{"compound": "rhombohedral InAl4P4Sb", "space_group": "R3m, rhombohedral", "system": "under uniaxial strain of -3% in the [11-20] direction", "method": "PBEsol", "frequency of the lowest Γ-point optical mode (negative values denote imaginary frequencies) [cm⁻¹]": 37.30}
{"compound": "hexagonal LaAuZn", "space_group": "P-6m2, hexagonal", "method": "r2SCAN", "frequency of the lowest Γ-point optical mode (negative values denote imaginary frequencies) [cm⁻¹]": 87.91}